With r²SCAN, we obtain for GeSi3 in Pna21 a net magnetic moment μ of 0.00 μB per atom.